## Al4 Hg1 Mn1 Se8 (P-4, no. 81)
r2SCAN+rVV10 results
electron effective mass: 0.25 m_e